DFT results

Formula & Space group & Method & Result \\
\hline
ordered Mg₀.₅Zn₀.₅HfO₃ & R3 & r2SCAN+rVV10 & unit cell volume (hexagonal axes) 341.9 Å³; number of atoms in the cell 30 \\
SrIrNi & Imma & DFT-r2SCAN & unit cell volume 213.7 Å³; number of formula units Z 4 \\
InGaAlSb3 & Cm & PET-MAD-S 1.6 (machine-learned potential) & unit cell volume (12 atoms) 372.2 Å³ \\
ordered NaCd₀.₅Zn₁.₅Al₀.₅Ga₀.₅S₄ & P1 & DFT-r2SCAN & unit cell volume 352.0 Å³; number of atoms in the cell 16; volume per atom 22.00 Å³ \\